{"compound": "LiBO2", "space_group": "I-42d", "method": "DFT-r2SCAN", "remark": "signs depend on the cell's orientation", "clamped-ion electro-optic coefficient r63 [pm/V]": -0.33, "clamped-ion electro-optic coefficient r41 [pm/V]": -0.32}
{"compound": "GaSb3(PO4)6", "space_group": "R3", "method": "DFT-r2SCAN", "remark": "signs depend on the cell's orientation", "clamped-ion electro-optic coefficient r33 [pm/V]": 0.06, "clamped-ion electro-optic coefficient r22 [pm/V]": 0.01, "clamped-ion electro-optic coefficient r51 [pm/V]": 0.03, "clamped-ion electro-optic coefficient r11 [pm/V]": -0.03, "clamped-ion electro-optic coefficient r13 [pm/V]": 0.03, "clamped-ion electro-optic coefficient r41 [pm/V]": 0.00}